RhCoAs (space group Pnma); DFT-r2SCAN; net magnetic moment: 0.82 μB per formula unit
PbFeSr<sub>2</sub>O<sub>6</sub> (space group I4/m, tetragonal); r2SCAN-L (remark: not the ground state); net magnetic moment: 3.30 μB per formula unit
HgSrO<sub>2</sub> (space group P2/c, monoclinic); DFT-r2SCAN; net magnetic moment: 0.00 μB per formula unit
Lu2Sc2C3 (space group I213); r2SCAN+rVV10; net magnetic moment: 0.00 μB per formula unit
Cu<sub>2</sub>PtP<sub>2</sub> (space group P2<sub>1</sub>/c, monoclinic); r2SCAN+rVV10; net magnetic moment: 0.00 μB per formula unit
Ag10Si4O13 (space group P-1); DFT-r2SCAN; net magnetic moment: 0.00 μB per formula unit
Li3Lu3Si2C (space group P-62m); DFT-r2SCAN; net magnetic moment: 0.00 μB per formula unit
PtV<sub>2</sub>HfS<sub>8</sub> (space group C2/m, monoclinic); PBEsol+SOC (remark: another spin order may be lower); net magnetic moment: 1.89 μB per formula unit
Ba2Ru2ZnSb4 (space group Cm); DFT-r2SCAN; net magnetic moment: 0.00 μB per formula unit
MoIn<sub>6</sub>O<sub>12</sub> (space group R-3, rhombohedral); r2SCAN+rVV10; net magnetic moment: 0.00 μB per formula unit
FeB-type lanthanum monosilicide; r2SCAN+rVV10; net magnetic moment: 0.00 μB per formula unit
Sm2Mn3Sb4S12 (space group C2/m); vdW-DF-cx (remark: in its own antiferromagnetic order; 4f moments left out); net magnetic moment: 0.00 μB per formula unit
Sr2CdP2 (space group Cmc21); r2SCAN+rVV10; net magnetic moment: 0.00 μB per formula unit
La<sub>4</sub>Si<sub>3</sub> (space group I-43d, cubic); r2SCAN+rVV10; net magnetic moment: 0.00 μB per formula unit
Fe<sub>5</sub>CuO<sub>8</sub> (space group R-3m, rhombohedral); DFT-r2SCAN; net magnetic moment: 5.00 μB per formula unit
Zr<sub>4</sub>PbS<sub>8</sub> (space group R-3m, rhombohedral); DFT-r2SCAN; net magnetic moment: 0.00 μB per formula unit
manganese molybdate (space group P2/c, monoclinic); DFT-HSE06 (remark: not the ground state); net magnetic moment: 3.0 μB per formula unit
Y3Ni7Ge4 (space group Immm); DFT-r2SCAN; net magnetic moment: 0.00 μB per formula unit
Bi<sub>14</sub>Mg<sub>8</sub>Ba<sub>11</sub> (space group C2/m, monoclinic); DFT-r2SCAN; net magnetic moment: 0.00 μB per formula unit
Ta<sub>3</sub>Cs<sub>2</sub>I<sub>5</sub>Br<sub>4</sub> (space group C2/m, monoclinic); rev-vdW-DF2; net magnetic moment: 0.00 μB per formula unit
SnLa<sub>2</sub>Se (space group R-3m, rhombohedral); DFT-r2SCAN; net magnetic moment: 0.00 μB per formula unit
In<sub>2</sub>PbS<sub>4</sub> (space group Pnma, orthorhombic); DFT-r2SCAN; net magnetic moment: 0.00 μB per formula unit
Pt<sub>2</sub>Co<sub>3</sub>Fe (space group P2/m, monoclinic); AM05 (remark: another spin order may be lower); net magnetic moment: 8.45 μB per formula unit
SnCrCuSe<sub>4</sub> (space group Imma, orthorhombic); DFT-r2SCAN; net magnetic moment: 0.00 μB per formula unit
K3BeF5 (space group I4/mcm); r2SCAN+rVV10; net magnetic moment: 0.00 μB per formula unit
Ba<sub>25</sub>Ra<sub>7</sub>O<sub>32</sub> (space group Pm-3m, cubic); DFT-r2SCAN; net magnetic moment: 0.00 μB per formula unit
GaBi<sub>8</sub>B<sub>23</sub>S<sub>48</sub> (space group P1, triclinic); DFT-r2SCAN; net magnetic moment: 0.00 μB per formula unit
Ca7(CN2)3F8 (space group R-3m); r2SCANh; net magnetic moment: 0.00 μB per formula unit
GaCu<sub>5</sub>O<sub>4</sub> (space group P-1, triclinic); DFT-r2SCAN (remark: the magnetic order is undecided); net magnetic moment: 0.00 μB per formula unit
Ir<sub>4</sub>Co (space group I4/m, tetragonal); DFT-r2SCAN; net magnetic moment: 0.00 μB per formula unit
BeCd<sub>3</sub>Se<sub>4</sub> (space group I-42m, tetragonal); r2SCAN+rVV10; net magnetic moment: 0.00 μB per formula unit
ReO3-type aluminium fluoride; r2SCAN+rVV10; net magnetic moment: 0.00 μB per formula unit